First-principles data

When Au10Ga2Al33N35 (P3m1) is calculated with DFT (r2SCAN), the unit cell volume is 914.4 Å³, the number of atoms in the cell is 80 and the volume per atom is 11.43 Å³.
When Cd2Hg3STe4 (Cm, No. 8) is calculated with DFT (LDA), the volume of the unit cell is 634.4 Å³ and the number of formula units Z is 2.
When C4N2H12Cl (P21/c, No. 14) is calculated with DFT (r2SCAN), the unit cell volume (Z = 4) is 651.4 Å³ and the volume per atom is 8.570 Å³.
We ran PET-OMAD-S+D3(BJ) (machine-learned potential) on Al2SeSCl2 (Pm, No. 6) and found that its unit cell volume is 139.3 Å³ and its number of formula units Z is 1.
We ran DFT-PBE on GaCr3O6 (R3) and found that its unit cell volume (hexagonal axes, 30 atoms) is 296.4 Å³.
We ran MACE-MPA-0 (machine-learned potential) on ordered Sc0.25Ga0.25Al0.5N (P-42m, No. 111) and found that its volume of the conventional unit cell is 94.74 Å³, its number of atoms in the cell is 8 and its volume per atom is 11.84 Å³.
We ran HISS on ZrSn (Cmcm, No. 63) and found that its unit cell volume (Z = 4) is 180.8 Å³ and its volume per atom is 22.61 Å³.
When RbAg2MoBr8 (P-1, No. 2) is calculated with r2SCAN+U+rVV10, the cell volume V (12 atoms) is 346.8 Å³.
We ran r2SCAN+rVV10 on Cs2MoO2F4 (I4/mmm) and found that its unit cell volume is 363.4 Å³ and its number of atoms in the cell is 18.
We ran MACE-MPA-0 (machine-learned potential) on CrPt2Cd (P4/mmm, No. 123) and found that its unit cell volume is 64.10 Å³ and its number of formula units Z is 1.
When PbSe2O5 (P21/c, No. 14) is calculated with DFT (r2SCAN), the conventional cell volume (32 atoms) is 515.5 Å³ and the volume per atom is 16.11 Å³.
We ran hybrid DFT (HSE06) on Mg2Cd2HgTe5 (R3m) and found that its volume of the conventional unit cell (hexagonal axes) is 1041 Å³, its number of atoms in the cell is 30 and its volume per atom is 34.70 Å³.
When PbO2 (Pnma) is calculated with DFT (r2SCAN), the volume of the unit cell is 176.6 Å³, the number of atoms in the cell is 12 and the volume per atom is 14.72 Å³.
When SrCa3Ru2Ga2 (Cm) is calculated with DFT (r2SCAN), the conventional cell volume is 952.2 Å³ and the number of atoms in the cell is 32.
When SbAuPdSn (P3m1, No. 156) is calculated with DFT-PBEsol, the volume of the unit cell is 85.31 Å³, the number of formula units Z is 1 and the volume per atom is 21.33 Å³.
We ran r2SCAN+rVV10 on SrY6OsBr12 (R-3, No. 148) and found that its unit cell volume (hexagonal axes, Z = 3) is 1912 Å³ and its volume per atom is 31.86 Å³.
We ran r2SCAN+U on monoclinic KGdW2O8 and found that its unit-cell volume (48 atoms) is 644.2 Å³.
We ran r2SCAN+rVV10 on TlAuS3 (C2/c, No. 15) and found that its cell volume is 494.0 Å³ and its number of formula units Z is 4.
When LaSbO4 (I41/a) is calculated with DFT (r2SCAN), the cell volume V (24 atoms) is 345.0 Å³.
We ran SevenNet-l3i5 (machine-learned potential) on wurtzite BeS (P63mc) and found that its unit cell volume (Z = 2) is 58.49 Å³ and its volume per atom is 14.62 Å³.
When VSnS4 (P3m1) is calculated with PBE+D3(BJ), the unit cell volume is 119.1 Å³, the number of formula units Z is 1 and the volume per atom is 19.85 Å³.
When PdPt2S3 (P42/mmc, No. 131) is calculated with DFT (r2SCAN), the cell volume is 224.9 Å³ and the number of atoms in the cell is 12.
We ran PET-MAD-S 1.6 (machine-learned potential) on RuRh2In3 (I4/mmm) and found that its conventional cell volume is 395.0 Å³, its number of formula units Z is 4 and its volume per atom is 16.46 Å³.
We ran r2SCAN+SOC on PtIn2 (Fm-3m) and found that its unit cell volume (Z = 4) is 262.0 Å³.